Formula; Symmetry; System; Theory; Remark; Result
HfCo₂B₂; I4/mmm; -; GGA-PBEsol; -; "min. optical phonon freq. at Γ (imag. as negative) 174.8 cm⁻¹; e-ph resistivity at 300 K (I ∥ ab) 10.56 μΩ cm; phonon-limited resistivity along the c axis at 300 K 4.553 μΩ cm; electron-phonon coupling constant λ 0.221; electron mean free path (EMFP) at 300 K 13.06 nm"
Ca₄Sc₇HfZr₄AsS₂₃; P1; -; r2SCAN+rVV10; -; "decomposition energy ΔEd (compound minus competing phases) 19 meV per atom; cohesive energy 5.66 eV atom⁻¹"
Chevrel-phase YMo₆S₈; R-3; Mo 3d core-level photoemission, reference: molybdenum, in space group 229; r²SCAN; -; "EB referred to the Fermi level 227.35 eV; shift in binding energy -0.55 eV; initial-state contribution to the core-level shift -0.53 eV; final-state contribution to the core-level shift -0.02 eV"
BiVCl6; R-3; +2% uniaxial strain along [0001]; HSEsol; -; largest atomic spin magnetic moment 1.879 μ_B
YAu₂Zn₅; Immm; biaxial ε∥ = -0.75%, (001) plane; r²SCAN; -; "DOS within ~0.2 eV of EF 0.335 states/eV per atom; total energy per atom referenced to zero strain 0.755 meV per atom; direction-averaged in-plane stress σip (positive for tension) -0.916 GPa"
W₃MoO₁₂; I4mm; +2.4% [100] uniaxial strain, lateral dimensions fixed; r²SCAN; -; "average nearest-neighbour interatomic distance 1.829 Å; shortest center-to-vertex distance in the Mo coordination polyhedron 1.723 Å; distance from Mo to its farthest first-shell neighbor 1.943 Å"
α-Zn₃V₂O₈; -; temperature: 300; Boltzmann equation in the hybrid HSE06; -; "mean phonon thermal conductivity at 300 K from Boltzmann transport with the HSE06 hybrid functional 2.52 W m-1 K-1; lowest principal lattice thermal conductivity (LTC) at 300 K from an HSE06 phonon BTE calculation 2.11 W m-1 K-1; ratio of largest to smallest principal lattice thermal conductivity at 300 K from the phonon Boltzmann equation at the HSE06 level 1.41; mean frequency-normalised phonon linewidth at 300 K from HSE06 Boltzmann transport 5.07 %; coherence (tunnelling) conductivity normalised to total κL at 300 K (HSE06 + BTE) 23.45 %"
Cs2MoSCl5; I4mm; -; r2SCAN+U+rVV10; -; "m*_DOS (electrons) 8.6 mₑ; effective density of states at the conduction band edge at 300 K 6.3e+20 cm^-3; splitting between the lowest CB and the next like-spin CB 0.00 eV; mh* 9.6 mₑ; hole density-of-states effective mass 6.6 mₑ; 300 K effective density of valence-band states NV 4.3e+20 cm^-3"
PtZn2Si; P63/mmc; -; r²SCAN; -; atomic volume 15.1 Å³ per atom
Pd₈ZnSb₂; Immm; -; r²SCAN; -; DOS(EF) 0.28 per eV per atom
TiBr₂; P6₃mc; -; HSE; -; magnitude of the largest Ti magnetic moment within atomic spheres 1.60 μ_B
Sb₃₃Ge₂₇Te₄₀ glass; -; -; r2SCAN+rVV10; a learned potential made the glass; "mass density (ρ) 5.740 g/cm3; Young modulus 28.505 GPa; average coordination number 2.973; average distance between bonded atoms 2.765 Å; formation energy per atom 0.070 eV atom⁻¹"
Ti₂TaC₃; Pnma; dilute Si dopant; r²SCAN; -; "enthalpy of solution of Si 2.49 eV; Si dissolution enthalpy under solute-saturated conditions 3.05 eV; lattice volume change per dissolved silicon atom 10.4 Å3"
Pb2B2O5; P1; interstitial O; r2SCAN with HSE06 band edges; further charges may be stable; "no-phonon line energy for electron trapping by the defect in charge state -1 1.92 eV; Franck–Condon relaxation energy on electron trapping by the -1 charge state 1.10 eV; free-to-bound emission peak (radiative electron capture, initial q = -1) 0.82 eV; full width at half maximum of the emission band at 300 K for electron capture at charge -1 0.65 eV"
SrIrZnSn₂; P4/nmm; -; r²SCAN; -; "Re εr at 633 nm wavelength 0.19; dielectric loss factor ε″ at 633 nm wavelength 21"
Lu₂I₅Cl; F222; -; r²SCAN; -; "shear modulus G 3 GPa; Young modulus 7 GPa"
V₃Ni₂₀B₆; Fm-3m; -; r²SCAN; -; atomic volume 9.6 Å³ per atom
GdTa₄O₁₂; Pm; -; r²SCAN; -; "minimum tantalum–oxygen bond distance d_min 1.88 Å; minimum gadolinium–oxygen bond distance d_min 2.33 Å"
Cs₂Sb₂B₂O₇; P-3m1; -; r²SCAN; -; "electric field gradient Vzz at Cs 7.42 ×10²¹ V/m²; asymmetry parameter η of the Cs EFG tensor 0.00; modulus of the cesium nuclear quadrupole coupling e²Qq/h 0.616 MHz; highest ν_NQR(Cs) 0.132 MHz; electric field gradient Vzz at Sb -31.1 ×10²¹ V/m²; asymmetry parameter η of the Sb EFG tensor 0.00"
C₂₀H₂₄BrNO₃; P1; -; r2SCAN+rVV10; -; "average C Bader charge 0.20 e; average H Bader charge 0.03 e; average O Bader charge -1.18 e; average N Bader charge -1.24 e; average Br Bader charge -0.08 e"
V₂MoPt; P4/mmm; -; r²SCAN; -; "average Bader volume per V atom 10.0 Å3; average Bader volume per Mo atom 17.0 Å3; average Bader volume per Pt atom 20.9 Å3"
Zr₂CrAu; P4/mmm; with the lattice vectors of Zr₂MoAu; GGA-PBEsol; -; "DOS within ~0.2 eV of EF 0.995 states/eV per atom; mean Fermi velocity ⟨vF⟩ 3.123 10⁵ m/s"
hexagonal BeO(0001)A/orthorhombic NdGaO₃(110) interface; -; -; r2SCAN+rVV10; -; "work of separation 2.58 J m⁻²; minimum distance across the interface d_min 1.51 Å; interface dipole barrier -1.17 eV"
RbSb₂; C2/m; 300 K; r2SCAN+rVV10; -; "lattice contribution to the thermal conductivity along a within one grain of size 100 nm 0.47 W m-1 K-1; κL ∥ b (within one 100 nm grain) 1.1 W m-1 K-1; κL along c in a single 100 nm grain 0.53 W m-1 K-1"